- Bi2AlLiRb2 in Ibam: HSE06 calculated direct gap Eg^dir 1.18 eV, calculated Eg^SOC 0.54 eV, calculated lowest direct energy gap with spin–orbit effects 0.58 eV
- gamma-CuBr: r²SCAN+rVV10 net magnetization 0.0 μB/atom
- sphalerite-type CdSe: r²SCAN+rVV10 calculated direct gap Eg^dir 1.02 eV [observed: band gap 1.7 eV (sphalerite, 300 K, direct)]
- W2InCuO8 in C2/c, vacancy on the O sublattice, frac. coords [0.13, 0.32, 0.1], Wyckoff symbol 8f: r²SCAN with HSE06 band edges (remark: further charges may be stable) (+2/0) CTL above the VBM 0.48 eV, (+2/0) CTL below the CBM 1.20 eV
- Cr4GeS8 in F-43m: r²SCAN average electron effective mass 0.44 m_0
- Zn3PbTeS3 in Pm: PBEsol (remark: doubtful) harmonic average of the effective mass of holes over crystal directions 1.113 m_0
- AlCuTe2 in R3m, uniaxial strain ∥ [1-100]: +1.5%: HSE06 (remark: without LO-TO splitting) highest-frequency Γ mode without LO–TO splitting 384 cm-1
- AgLi2RbBr4 in I-42m: HSE06 calculated energy band gap 4.4 eV
- AlAgSTe in Cc, P1 atomic arrangement with 67% mixed pairs: PBEsol ΔE vs. I212121 order -12.09 meV per atom
- Al2CuAgSe4 in I-42m: r²SCAN + spin-orbit coupling r²SCAN energy gap with spin-orbit interaction 1.06 eV
- Rh4TiLa2As3 in P-4m2: r²SCAN average interband contribution to Im(ε) in the 800–2500 nm range 23
- Cu2P7 in C2/m, Cu vacancy, site 4i at 0.38 0 0.21: r²SCAN with HSE06 band edges (0/-1) CTL above the VBM 0.04 eV, (0/-1) CTL below the CBM 1.24 eV
- Zr6CON in P4_2nm: r²SCAN principal EFG component Vzz at the N site -0.23 ×10²¹ V/m², electric field gradient asymmetry η at the nitrogen nucleus 0.17, magnitude of the N quadrupole coupling constant 0.113 MHz, highest ν_NQR(N) 0.089 MHz
- RuBaN3 in Cmcm, fixed CaRuN3 cell: r²SCAN average distance from each atom to its closest neighbor 1.729 Å, avg. NN distance at the Ba site (2 neighbors) 2.532 Å
- SnInNa in P6_3mc: r²SCAN DOS(EF) (with SOC) 0.09 per eV per atom
- Th2Ce2Te7 in Cm: r²SCAN+rVV10 calculated energy band gap 0.0 eV
- Zr5AgBi3 in P63/mcm, (10-10) surface: r²SCAN work function φ 4.0 eV
- RhSnS in P21/c: HSE06 + spin-orbit coupling σ/τ (no doping, third principal direction, T = 300 K) 0.00015 ×10¹⁸ per Ω m s, σ/τ (no doping, third principal direction, T = 600 K) 0.074 ×10¹⁸ per Ω m s, σ/τ (no doping, third principal direction, T = 900 K) 0.73 ×10¹⁸ per Ω m s
- Hf3S3Se2Te in P3m1: rVV10 a 3.760 Å, lattice parameter c 18.44 Å, density 6.747 g cm⁻³, average distance from each atom to its closest neighbor 2.653 Å
- Li2CuHgF8 in C2/m: r²SCAN shifted to the HSE06 gap refractive index for 589 nm light polarised at an angle of 34° to the a-axis 1.54, n (λ = 589 nm, E at 40° to c) 2.19, refractive index nb at 589 nm 4.37
- RuSrO3 in P6_3mc: r²SCAN (remark: has imaginary modes; without LO-TO splitting) highest-frequency Γ mode without LO–TO splitting 698 cm-1
- beta-SrGeP2O8, -1.2% biaxial strain parallel to (001): r²SCAN photon energy at which the absorption coefficient reaches 10 μm⁻¹ 6.592 eV, 589 nm reflectivity 6.643 %, refractive index at a wavelength of 589 nm 1.694, k at 589 nm 0.000, refractive index at a wavelength of 193 nm 2.003, k at 193 nm 0.065
- SrBaSb2As2 in Pm: r²SCAN+rVV10 Ba 5d partial density of states at the Fermi level per eV per Ba atom 0.20, Sr 4d partial density of states at the Fermi level per eV per Sr atom 0.17, Sb 5s partial density of states at the Fermi level per eV per Sb atom 0.027, Sb 5p partial density of states at the Fermi level per eV per Sb atom 0.32, As 4s partial density of states at the Fermi level per eV per As atom 0.024, As 4p partial density of states at the Fermi level per eV per As atom 0.27
- ZrBe in Cmcm: r²SCAN principal EFG component Vzz at the Zr site 2.08 ×10²¹ V/m², electric field gradient asymmetry η at the zirconium nucleus 0.84, magnitude of the Zr quadrupole coupling constant 8.84 MHz, highest ν_NQR(Zr) 2.40 MHz, principal EFG component Vzz at the Be site 0.35 ×10²¹ V/m², electric field gradient asymmetry η at the beryllium nucleus 0.04